CaZnSn (space group Pnma, no. 62) by DFT-r2SCAN => mean net atomic charge of Ca from Bader analysis 1.36 e, mean net atomic charge of Zn from Bader analysis -0.21 e, mean net atomic charge of Sn from Bader analysis -1.15 e